- anosovite-type Ta3N5, Zr_Ta center, Wyckoff 4c, x = 0, y = 0.2, z = 0.25, at equilibrium with the competing phases the host would decompose into: r2SCAN with HSE06 band edges E_f(q = +3, E_F = E_VBM) -0.79 eV, E_f(q = +2, E_F = E_VBM) 0.17 eV, E_f(q = +1, E_F = E_VBM) 1.44 eV, E_f(q = -1, E_F = E_VBM) 1.87 eV
- In7AlP8 in F-43m, Mg on In's site, site 24g at 0.0 0.25 0.25, in the growth that favours it most: r2SCAN+rVV10 with HSE06 band edges E_f(q = +1, E_F = E_VBM) 1.97 eV, E_f(q = 0, E_F = E_VBM) 1.22 eV, E_f(q = -1, E_F = E_VBM) 1.28 eV
- YCoO3 in No. 62, F_O center, position 8d, fractional coordinates 0.2, 0.55, 0.69, host decomposition products as chemical reservoirs: r2SCAN with HSE06 band edges E_f(q = +1, E_F = E_VBM) -0.74 eV
- triclinic Ag2Mo2O7, Cl_O center, Wyckoff 2i, x = 0.17, y = 0.05, z = 0.67, at equilibrium with the decomposition phases: r2SCAN with HSE06 band edges E_f(q = +1, E_F = E_VBM) -0.07 eV, E_f(q = 0, E_F = E_VBM) 2.13 eV, E_f(q = -1, E_F = E_VBM) 5.88 eV
- C4H4CaO6 in No. 15, V_C center, 8f position, fractional coordinates 0.17, 0.19, 0.78, with the compound's decomposition products as reservoirs: r2SCAN+rVV10 with HSE06 band edges (remark: further charges may be stable) E_f(q = +2, E_F = E_VBM) -2.45 eV, E_f(q = +1, E_F = E_VBM) -0.23 eV, E_f(q = 0, E_F = E_VBM) 0.43 eV
- In2O(PO4) in No. 2, V_In center, Wyckoff position 2i (0.07, 0.29, 0.01), at the chemical potential limit that most favours the defect: r2SCAN with HSE06 band edges (remark: further charges may be stable) E_f(q = +1, E_F = E_VBM) 2.50 eV, E_f(q = 0, E_F = E_VBM) 3.43 eV, E_f(q = -1, E_F = E_VBM) 4.82 eV, E_f(q = -2, E_F = E_VBM) 7.12 eV, E_f(q = -3, E_F = E_VBM) 9.65 eV
- CaAs2O6 in P-31m, Cl on O's site, in the growth that favours it most: r2SCAN with HSE06 band edges E_f(q = 0, E_F = E_VBM) 3.78 eV, E_f(q = -1, E_F = E_VBM) 8.42 eV
- RhSbAs in No. 14, Ge_As center, at the chemical potential limit most favorable to the defect: r2SCAN with HSE06 band edges E_f(q = 0, E_F = E_VBM) 0.54 eV, E_f(q = -1, E_F = E_VBM) 0.54 eV
- Sr4BiI5 in No. 12, I_Bi center, at the chemical potential limit most favorable to the defect: r2SCAN+rVV10 with HSE06 band edges (remark: further charges may be stable) E_f(q = +2, E_F = E_VBM) -2.09 eV
- ordered In1.5Al0.5O3 in No. 148, Cl_O center, 18f position, fractional coordinates 0.02, 0.2, 0.4, synthesis conditions most favouring the defect: r2SCAN with HSE06 band edges (remark: further charges may be stable) E_f(q = +1, E_F = E_VBM) -0.96 eV, E_f(q = 0, E_F = E_VBM) 2.34 eV
- Te2SeO7 in Pmn21, N on O's site, site 4b at 0.16 0.43 0.24, in equilibrium with the phases into which the crystal would decompose: r2SCAN+rVV10 with HSE06 band edges E_f(q = +3, E_F = E_VBM) 0.17 eV, E_f(q = +2, E_F = E_VBM) 1.06 eV, E_f(q = -1, E_F = E_VBM) 5.83 eV
- CuBS2 in I-42d, N on S's site, in the growth that favours it most: r2SCAN with HSE06 band edges (remark: further charges may be stable) E_f(q = 0, E_F = E_VBM) 3.02 eV, E_f(q = -1, E_F = E_VBM) 3.42 eV
- rhombohedral Bi2Te3 in R-3m, Bi on Te's site, site 6c at 0 0 0.21, in the growth that favours it most: r2SCAN+rVV10 with HSE06 band edges E_f(q = 0, E_F = E_VBM) 0.69 eV, E_f(q = -1, E_F = E_VBM) 0.69 eV
- Ta4Co5As5 in No. 82, Si_As center, 8g site at (0.09, 0.21, 0.75), under growth conditions most favorable to the defect: r2SCAN with HSE06 band edges (remark: further charges may be stable) E_f(q = 0, E_F = E_VBM) 0.90 eV, E_f(q = -1, E_F = E_VBM) 1.81 eV
- K3Na2SnP3 in No. 64, V_Sn center, at the chemical potential limit most favorable to the defect: r2SCAN+rVV10 with HSE06 band edges (remark: further charges may be stable) E_f(q = -2, E_F = E_VBM) 5.18 eV, E_f(q = -3, E_F = E_VBM) 6.95 eV, E_f(q = -4, E_F = E_VBM) 9.05 eV
- chalcopyrite CdSnAs2, vanadium substitutional on Sn, at the chemical potential limit most favorable to the defect: r2SCAN+rVV10 with HSE06 band edges E_f(q = +1, E_F = E_VBM) 1.45 eV, E_f(q = 0, E_F = E_VBM) 1.35 eV, E_f(q = -1, E_F = E_VBM) 1.66 eV
- PdSe in P42/mbc, I on Se's site, site 16i at 0.11 0.82 0.22, in the growth that favours it most: r2SCAN with HSE06 band edges (remark: further charges may be stable) E_f(q = +1, E_F = E_VBM) 0.59 eV, E_f(q = 0, E_F = E_VBM) 1.49 eV
- 2H-CuScO2 in No. 194, Cu_Sc center, at the chemical potential limit most favorable to the defect: r2SCAN with HSE06 band edges E_f(q = -1, E_F = E_VBM) 1.88 eV, E_f(q = -2, E_F = E_VBM) 4.13 eV, E_f(q = -4, E_F = E_VBM) 10.44 eV
- hexagonal β-CuSCN, V_S center, equilibrated with the crystal's decomposition phases: r2SCAN with HSE06 band edges E_f(q = 0, E_F = E_VBM) 0.80 eV
- SrSeO3 in No. 11, Ba_Sr center, at the chemical potential limit most favorable to the defect: r2SCAN with HSE06 band edges (remark: further charges may be stable) E_f(q = 0, E_F = E_VBM) 0.29 eV
- AgCuCdSiTe4 in No. 82, F_Te center, at the chemical potential limit most favorable to the defect: r2SCAN+rVV10 with HSE06 band edges (remark: further charges may be stable) E_f(q = +1, E_F = E_VBM) 1.37 eV, E_f(q = -1, E_F = E_VBM) 3.60 eV
- Pa3Rh3Sb4 in No. 220, Sn_Sb center, at the chemical potential limit most favorable to the defect: r2SCAN with HSE06 band edges E_f(q = 0, E_F = E_VBM) 0.44 eV, E_f(q = -1, E_F = E_VBM) 0.45 eV
- Ga4GeSb2Te in I-42m, interstitial H, in the growth that favours it most: r2SCAN+rVV10 with HSE06 band edges E_f(q = +1, E_F = E_VBM) 1.26 eV, E_f(q = -1, E_F = E_VBM) 2.06 eV
- GaAs, H_As center, at the chemical potential limit most favorable to the defect: r2SCAN with HSE06 band edges E_f(q = +2, E_F = E_VBM) 2.15 eV, E_f(q = +1, E_F = E_VBM) 2.73 eV, E_f(q = 0, E_F = E_VBM) 3.04 eV, E_f(q = -1, E_F = E_VBM) 4.17 eV, E_f(q = -2, E_F = E_VBM) 5.02 eV, E_f(q = -3, E_F = E_VBM) 6.82 eV
- ordered Mg0.8Hg0.2S in No. 160, V_Mg center, at (0, 0, 0) on Wyckoff site 3a, growth optimized to form this defect: r2SCAN with HSE06 band edges E_f(q = +2, E_F = E_VBM) 1.03 eV, E_f(q = +1, E_F = E_VBM) 1.99 eV, E_f(q = 0, E_F = E_VBM) 2.40 eV, E_f(q = -1, E_F = E_VBM) 2.87 eV, E_f(q = -2, E_F = E_VBM) 4.04 eV
- Ba3In2O6 in No. 139, V_O center, 8g site at (0, 0.5, 0.08), under growth conditions most favorable to the defect: r2SCAN with HSE06 band edges E_f(q = +2, E_F = E_VBM) -3.08 eV
- Ba4Zr3O10 in I4/mmm, Cl on O's site, site 4e at 0 0 0.21, in the growth that favours it most: r2SCAN with HSE06 band edges (remark: further charges may be stable) E_f(q = +1, E_F = E_VBM) -2.49 eV
- Ag2MgSiTe4 in No. 121, Sr_Ag center, at the chemical potential limit most favorable to the defect: r2SCAN+rVV10 with HSE06 band edges (remark: further charges may be stable) E_f(q = +1, E_F = E_VBM) 1.13 eV, E_f(q = -1, E_F = E_VBM) 3.77 eV
- CaSc2TiO6 in No. 146, Sc_Ca center, at the chemical potential limit most favorable to the defect: r2SCAN with HSE06 band edges (remark: further charges may be stable; Its formation energy is below zero at every Fermi level, so either the crystal takes up this defect in bulk, or a competing phase that would limit it isn't listed) E_f(q = +1, E_F = E_VBM) -4.26 eV
- BaSr2O3 in No. 71, N_O center, Wyckoff 4j, (x, y, z) = (0.5, 0, 0.18), defect E_f minimized over growth conditions: r2SCAN with HSE06 band edges E_f(q = +1, E_F = E_VBM) 0.35 eV, E_f(q = 0, E_F = E_VBM) 1.25 eV, E_f(q = -1, E_F = E_VBM) 3.49 eV
- Sr2ZnP2 in Cmc21, interstitial Sr, in the growth that favours it most: r2SCAN+rVV10 with HSE06 band edges (remark: further charges may be stable) E_f(q = +2, E_F = E_VBM) 0.65 eV, E_f(q = +1, E_F = E_VBM) 1.81 eV, E_f(q = 0, E_F = E_VBM) 3.06 eV
- SiO2 in C2221, O vacancy, site 8c at 0.16 0.22 0.95, in the growth that favours it most: r2SCAN with HSE06 band edges (remark: further charges may be stable; From another starting structure this defect rearranged the whole cell, so a lower form exists, its energies are upper limits, and its levels may be wrong) E_f(q = +1, E_F = E_VBM) -0.28 eV, E_f(q = 0, E_F = E_VBM) 1.10 eV